Computed values

La3Au2Zn9 [Immm, #71] / DFT-r2SCAN (remark: metallic, and in good metals electrons carry most of the heat) / Pugh's ductility index (B/G): 2.72 / longitudinal wave velocity: 3.72 km s⁻¹ / transverse speed of sound: 1.85 km s⁻¹ / average speed of sound: 2.07 km s⁻¹ / Debye temperature: 229 K / κ_min: 0.57 W/(m·K)
Al5As2PSe3 [Pmm2, #25], evaluated at temperature T = 600 K / DFT-r2SCAN / frequency ω at which the normalized cumulative κL reaches 50%: 54 cm-1 / frequency ω at which the normalized cumulative κL reaches 90%: 135 cm-1
Y2Ni7Al12 [P-6] / DFT-r2SCAN / volume per atom: 15 Å^3/atom
Al2SeSCl2 [Pm] / mTASK / hole conductivity effective mass (directional harmonic mean): 0.889 m0 / optical transition energy (median): 10.29 eV
Cu(IO3)2·2H2O [P21/c, #14] / r2SCAN+rVV10 / I rms displacement from equilibrium along a, ⟨u_a²⟩^(1/2), at 298 K: 0.092 Å / I rms displacement from equilibrium along b, ⟨u_b²⟩^(1/2), at 298 K: 0.097 Å / 298 K rms displacement ⟨u_c²⟩^(1/2) of iodine atoms: 0.094 Å / O rms displacement from equilibrium along a, ⟨u_a²⟩^(1/2), at 298 K: 0.118 Å / O rms displacement from equilibrium along b, ⟨u_b²⟩^(1/2), at 298 K: 0.131 Å / 298 K rms displacement ⟨u_c²⟩^(1/2) of oxygen atoms: 0.120 Å
K2AgMnBr6 [P21/c, #14] / r2SCAN+U+rVV10 / EFG tensor eigenvalue Vzz for K: 0.49 ×10²¹ V/m² / EFG asymmetry parameter η at the K site: 0.85 / K quadrupolar coupling magnitude: 0.717 MHz / highest NQR transition frequency for K: 0.399 MHz / EFG tensor eigenvalue Vzz for Ag: -0.82 ×10²¹ V/m² / EFG asymmetry parameter η at the Ag site: 0.28
Rb2Ni3S4 [Fmmm, #69], evaluated at temperature T = 300 K / DFT-r2SCAN / frequency ω at which the normalized cumulative κL reaches 50%: 56 cm-1 / frequency ω at which the normalized cumulative κL reaches 90%: 170 cm-1
GaPSe3S [P1, #1], evaluated at temperature T = 600 K / r2SCAN+rVV10 / median heat-carrier MFP: 24 nm / median phonon group velocity (heat-carrying modes): 2.1 km s⁻¹ / median lifetime of the phonons responsible for heat conduction: 11 ps
Hf2Co2Sn [Cmmm] / DFT-r2SCAN / density of states at the Fermi level with spin-orbit coupling: 0.57 per eV per atom
C10H24Cl4CuN4S2 [P-1] / r2SCAN+rVV10 / effective mass of holes at an angle of 10° to [110]: 49 m0
Ca3PN(110) (Pm-3m) covered by Nd2S3(100) (Pnma) / r2SCAN+rVV10 / work of separation (WoS): 0.95 J m-2 / minimum atom–atom distance between film and substrate: 2.22 Å
amorphous Ta72Zr23Nb5 oxide / r2SCAN+rVV10 (remark: a learned potential made the glass) / ion-clamped dielectric constant: 4.31 / zero-frequency dielectric constant: 19.3
LiCl(100) (Fm-3m)/MoTe2(0001) (P63/mmc) junction / r2SCAN+rVV10 with HSE06 band edges / valence band offset of LiCl with respect to MoTe2: -2.64 eV / conduction band offset of LiCl with respect to MoTe2: 4.04 eV
62.7SiO2–29.2ZnO–8.1La2O3 glass (mol%) / r2SCAN+rVV10 (remark: a learned potential made the glass) / average La Born effective charge Z*: 3.95 e / average O Born effective charge Z*: -1.82 e / average Si Born effective charge Z*: 3.23 e / average Zn Born effective charge Z*: 2.08 e
TaPd4In [C2/m, #12] / DFT-r2SCAN / tantalum 5d density of states at the Fermi energy per eV per tantalum atom: 1.37 / palladium 4d density of states at the Fermi energy per eV per palladium atom: 0.27 / indium 5s density of states at the Fermi energy per eV per indium atom: 0.073 / indium 5p density of states at the Fermi energy per eV per indium atom: 0.32
Sc0.25Ti0.75Pd2In [Fm-3m], random alloy / DFT-r2SCAN / average nearest-neighbor distance d(Sc–Pd): 2.85 Å / average nearest-neighbor distance d(Ti–Pd): 2.77 Å